Calculated properties

cubic Ba12Ga3O4 in Im-3, (110) face, outermost layer half a layer of Ba, subsurface Ba by r²SCAN+rVV10 => work function 2.19 eV